DFT results

We ran r2SCAN+rVV10 shifted to the HSE06 gap on PdPaBr6 in C2/m and found that its onset of direct absorption at 10 per μm is 1.94 eV and its efficiency of an ideal solar cell 0.5 μm thick by direct absorption is 22.7 %.
When LaCrF6 in Fm-3m is calculated with r2SCAN+U shifted to the HSE06 gap, the onset of direct absorption at 10 per μm is 8.60 eV, the direct absorption at 589 nm is 0.00 per μm and the efficiency of an ideal solar cell 0.5 μm thick by direct absorption is 0.0 %.